With r2SCAN+rVV10, we obtain for C11H19N4O4P (P-1) a zz component of the P electric-field-gradient tensor in its principal axis system of 3.19 ×10²¹ V/m² and an EFG asymmetry (P) of 0.93.

Calculations on orthorhombic Sr2Ag3Ga (Fmmm) with DFT-r2SCAN yield a 4d-projected electron count per Ag site in the occupied bands of 9.9, an occupied Ag 4d band center relative to the Fermi level of -4.96 eV, a 4s-projected electron count per Ga site in the occupied bands of 1.6, an occupied Ga 4s band center relative to the Fermi level of -6.11 eV, a 4p-projected electron count per Ga site in the occupied bands of 2.9 and an occupied Ga 4p band center relative to the Fermi level of -1.71 eV.

Calculations on the point defect N_O in monoclinic bismuth selenite (Bi2(SeO3)3) (P21/c) (Wyckoff 4e, x = 0.49, y = 0.03, z = 0.3) with r2SCAN with HSE06 band edges yield a no. of unpaired electrons for defect charge +1 of 2, a no. of unpaired electrons for defect charge 0 of 1 and a no. of unpaired electrons for defect charge -1 of 0.00.

With DFT-r2SCAN, we obtain for orthorhombic Ti3CAs (Cmcm) an E_f of -1.03 eV per atom.

Calculations on monoclinic La3Ag4In2 (C2/m) with DFT-r2SCAN yield a 5s-projected electron count per In site in the occupied bands of 1.3, an occupied In 5s band center relative to the Fermi level of -5.62 eV, a 5p-projected electron count per In site in the occupied bands of 2.4 and an occupied In 5p band center relative to the Fermi level of -1.74 eV.

Calculations on a monoclinic TiTa3Si2(20-1) slab (P21/m) with DFT-r2SCAN yield a work function Φ of 4.14 eV.

Calculations on monoclinic CsTlCrO4 (P21/m) with DFT-HSE06 yield a calculated smallest direct band-gap energy Eg,dir of 3.46 eV, a calculated E_gap with SO coupling of 3.39 eV and a calculated direct gap Eg,dir with spin-orbit coupling included of 3.39 eV.

With r2SCAN+U shifted to the HSE06 gap, we obtain for triclinic Sr2ScMoO6 (P-1) a calculated blueshift of the absorption onset from the bandgap of 1.49 eV, a photon energy at which the direct absorption coefficient reaches 10 μm⁻¹ of 3.11 eV, a direct-transition absorption coefficient α(589 nm) of 0.70 per μm and an ideal solar cell efficiency for a 0.5 μm thick absorber with direct absorption only of 14.9 %.

Calculations on the point defect N_O (site 1 of 2) in orthorhombic Ca2VO3 (Immm) (substituted fraction x = 1/24) with r2SCAN+D3(BJ)-ATM yield a M_tot per cell of 1 μ_B and a max. atomic spin moment ms of 2.331 μ_B.

Calculations on Ti2Cu (I4/mmm) with DFT-r2SCAN yield a volume of 15.2 A^3/atom.

Calculations on a tetragonal V4MoPt5(110) slab (P4/mmm) (thickness t = 7.6 Å) with DFT-HSE06 yield a calculated E_gap of 0.00 eV.

With OFR2, we obtain for LiCaRuGa3 (R3m) (+1.5% biaxial strain in the (0001) plane, other dimensions held) a density of states N(E) averaged over approximately EF ± 0.2 eV of 0.633 states/eV per atom.

With r2SCAN+rVV10, we obtain for triclinic C34H26 (P-1) an electron effective mass me* at 16° from a of 1.0 m0 and a conduction-band effective mass 17° off the ac-plane normal of 8.9 m0.

With DFT-r2SCAN, we obtain for hexagonal ScCoGe (P-62m) an on-site magnetic moment m_Sc of -0.03 μ_B.

Calculations on the 193Ir Mössbauer spectrum of Sc2IrO6 (P42/mnm) with DFT-r2SCAN yield an Ir IS vs. Ir metal of 0.81 mm/s.

Calculations on a tetragonal Ti2TcFe(221) slab (P4/mmm) with DFT-r2SCAN yield a work function Φ of 3.98 eV.

With DFT-r2SCAN, we obtain for orthorhombic MgAgZn2Se4 (Ama2) a volume of 24.4 A^3/atom.

With DFT-r2SCAN, we obtain for trigonal BaMg2CrH8 (P-3m1) a Js of 0.18 T.

With SevenNet-0+D3(BJ) (machine-learned potential), we obtain for a two-dimensional crystal of orthorhombic CaSn2O3 (Pnma) (layer number N = 1) a cleaving energy of 0.30 J/m^2.

Calculations on monoclinic YIn3Cl6 (P21/c) with r2SCAN+rVV10 yield a shortest Y–Cl bond length of 2.63 Å and a shortest In–Cl bond length of 3.01 Å.

With DFT-r2SCAN, we obtain for orthorhombic CuGeAsS (Pca21) (temperature: 300) a c-axis lattice thermal conductivity at 300 K from the Boltzmann transport equation with r2SCAN of 9.24 W/m·K.

With r2SCAN+rVV10 with HSE06 band edges, we obtain for the point defect Si_Se in monoclinic silicon diselenide (SiSe2) (P21/c) (Wyckoff position 4e (0.49, 0.19, 0.73), at the chemical potential limit most favorable to the defect) an energy of defect formation with the Fermi level at the gap centre of 2.22 eV.

With r2SCAN+SOC, we obtain for electrons in TlSmSe2 (R-3m) a thermoelectric power at 300 K and a carrier density of 1e+18 cm⁻³ of -630 μV/K, a thermoelectric power at 300 K and a carrier density of 1e+19 cm⁻³ of -432 μV/K, a thermoelectric power at 300 K and a carrier density of 1e+20 cm⁻³ of -239 μV/K and a thermoelectric power at 300 K and a carrier density of 1e+21 cm⁻³ of -74 μV/K.

Calculations on monoclinic Pb2Zr3Se8 (C2/m) with r2SCAN+rVV10 yield a Bader volume averaged over Pb sites of 27.0 Å³, a Bader volume averaged over Zr sites of 13.5 Å³ and a Bader volume averaged over Se sites of 34.3 Å³.